Formula; Space group; System; Method; Result
YScRuRh intermetallic; F-43m; 99Ru Mössbauer spectroscopy; r2SCAN; "Ru Mössbauer shift δ (w.r.t. Ru metal) -0.22 mm/s; eQV_zz(Ru) 0.00 mm/s"
Sr6YMn(BO3)6; P-1; -; r2SCAN+U; "elastic tensor component C24 9.5 GPa; elastic tensor component C25 7.2 GPa; elastic tensor component C26 0.6 GPa; elastic tensor component C34 7.6 GPa; elastic tensor component C35 16.1 GPa; elastic tensor component C36 3.8 GPa"
Sr2SnH8 (strontium tin hydride); C2/m; under biaxial strain of +2% in the (001) plane; PBEsol; "elastic strain energy 1.539 meV/atom; average in-plane stress (tensile positive) 1.110 GPa"
V2Mn3Ga intermetallic; P-3m1; (20-21) face; r2SCAN; γ_surf 2.01 J/m2